Simulation summary

r2SCAN+rVV10 gives fcc Rh(100) on top of rock-salt NiO(100) a smallest cross-interface atomic separation of 2.16 Å and a potential step due to the interface dipole of 1.02 eV.